We ran PET-OMat-S (machine-learned potential) on ErAu2Sn (I4/mmm) and found that its conventional cell volume (Z = 2) is 172.2 Å³.

When BaO₉Sn₂Sr₂Ti (P3m1, trigonal) is calculated with MACE-MPA-0 (machine-learned potential), the conventional cell volume is 203.1 Å³ and the number of formula units Z is 1.

We ran r2SCAN+rVV10 on Cl₆I₂LiNb (P2/m, monoclinic) and found that its conventional cell volume is 289.4 Å³ and its number of formula units Z is 1.

We ran HISS on ordered Na₀.₅Li₁.₅BeS₂ (Cm, monoclinic) and found that its conventional cell volume (20 atoms) is 312.4 Å³.

We ran MACE-MPA-0 (machine-learned potential) on PtCoAl4 (I422) and found that its conventional cell volume is 181.5 Å³ and its number of formula units Z is 2.

When AuPdSn₈ (C222, orthorhombic) is calculated with SevenNet-0 (machine-learned potential), the conventional cell volume is 512.7 Å³ and the number of formula units Z is 2.

We ran PET-MAD-S 1.6 (machine-learned potential) on Cl₄IRb₅ (P4/mmm, tetragonal) and found that its conventional cell volume is 379.4 Å³, its number of formula units Z is 1 and its volume per atom is 37.94 Å³.

When In4N2PAs (Pmm2) is calculated with PBEsol, the conventional cell volume (8 atoms) is 164.3 Å³.

We ran r2SCAN+rVV10 on potassium hexachlorotantalate(V) (KTaCl₆) (P4/n, tetragonal) and found that its conventional cell volume (16 atoms) is 458.6 Å³.

When H₈SnSr₂ (C2/m, monoclinic) is calculated with HSE06, the conventional cell volume is 323.9 Å³ and the number of formula units Z is 2.

We ran PET-OMAD-S (machine-learned potential) on B₂CY (Pbam, orthorhombic) and found that its conventional cell volume (Z = 4) is 168.1 Å³.

We ran r2SCAN on Ra4SrUO8 (P1) and found that its conventional cell volume (14 atoms) is 298.8 Å³.